{"compound": "trigonal V₂Ru", "space_group": "P3̄m1, no. 164", "method": "WC", "unit cell volume (Z = 2) [Å³]": 78.50, "volume per atom [Å³]": 13.08}
{"compound": "B2 FeAl", "method": "CHGNet 0.3.0 (machine-learned potential)", "unit cell volume [Å³]": 23.65, "number of formula units Z": 1, "volume per atom [Å³]": 11.83}
{"compound": "tetragonal MgIn₂Se₄", "space_group": "I4̄, no. 82", "method": "HSE06+D3", "unit cell volume (Z = 2) [Å³]": 396.2}
{"compound": "monoclinic Sr₆Pb₁₂(OH)₄S₁₅Br₂", "space_group": "C2/m, no. 12", "method": "vdW-DF3-opt2", "unit cell volume [Å³]": 2076, "number of atoms in the cell": 86, "volume per atom [Å³]": 24.14}
{"compound": "BeCdGeS4", "space_group": "I-4", "method": "DFT (PBEsol)", "unit cell volume (Z = 2) [Å³]": 284.9, "volume per atom [Å³]": 20.35}
{"compound": "monoclinic B₂S₃", "space_group": "P2₁/c, no. 14", "method": "DFT-LDA", "unit cell volume [Å³]": 733.6, "number of formula units Z": 8, "volume per atom [Å³]": 18.34}
{"compound": "Zn4In2As3I5", "space_group": "Pmm2", "method": "r²SCAN+rVV10", "unit cell volume (Z = 1) [Å³]": 430.6}
{"compound": "orthorhombic Fe₂TiO₅", "space_group": "Cmcm, no. 63", "method": "PBE+U", "unit cell volume [Å³]": 377.0, "number of formula units Z": 4, "volume per atom [Å³]": 11.78}
{"compound": "hexagonal FeHI", "space_group": "P6₃/mmc, no. 194", "method": "DFT (PBEsol)", "remark": "not the ground state", "unit cell volume (Z = 2) [Å³]": 110.7}
{"compound": "orthorhombic Ca₃Pd₂Ni₂Bi₈", "space_group": "Pbam, no. 55", "method": "DFT (PBE)", "unit cell volume (30 atoms) [Å³]": 773.1}
{"compound": "tetragonal Rb₂MgI₄", "space_group": "I4/mmm, no. 139", "method": "r²SCAN+rVV10", "unit cell volume [Å³]": 595.6, "number of atoms in the cell": 14}
{"compound": "monoclinic BaTiS₄", "space_group": "C2/c, no. 15", "method": "MACE-MPA-0 (machine-learned potential)", "unit cell volume [Å³]": 667.0, "number of atoms in the cell": 24, "volume per atom [Å³]": 27.79}
{"compound": "rhombohedral TiV₂C₂", "space_group": "R3̄m, no. 166", "method": "HSE06 hybrid DFT", "unit cell volume (hexagonal axes) [Å³]": 154.8, "number of formula units Z": 3, "volume per atom [Å³]": 10.32}
{"compound": "Hf2ZrTe3H6", "space_group": "Cm", "method": "PET-OMAD-S (machine-learned potential)", "unit cell volume [Å³]": 320.4, "number of formula units Z": 2}
{"compound": "monoclinic BaSiAs₂", "space_group": "C2/m, no. 12", "method": "r2SCAN meta-GGA", "unit cell volume [Å³]": 452.5, "number of formula units Z": 4}
{"compound": "ZrSiO4", "space_group": "F-43m", "method": "DFT (PBE)", "unit cell volume (24 atoms) [Å³]": 569.6, "volume per atom [Å³]": 23.74}